First-principles data

- Pt₂K₂Ge in P-3m1: r²SCAN formation energy from the elements -0.3 eV/atom
- Au₃PtCa₂ in R-3m: r²SCAN formation energy from the elements -0.8 eV/atom
- Fe₂CoF₈ in I-42m: r2SCAN+U formation energy from the elements -2.5 eV/atom
- Ta₂Zr₂C₃ in R-3m: r²SCAN formation energy from the elements -0.9 eV/atom
- Fe₅B₂ in Cmmm: SOGGA (remark: doubtful: it includes the strain energy of another functional's geometry) formation energy from the elements -0.2 eV/atom
- Al₂PtW in P4/mmm: RPA@r2SCAN (remark: doubtful: it includes the strain energy of another functional's geometry) formation energy from the elements -0.4 eV/atom
- AgW₄ in I4/m: WC (remark: doubtful: it includes the strain energy of another functional's geometry) formation energy from the elements 0.5 eV/atom
- NaAuNpTe3 in Cmcm: r2SCAN+rVV10 formation energy from the elements -0.9 eV/atom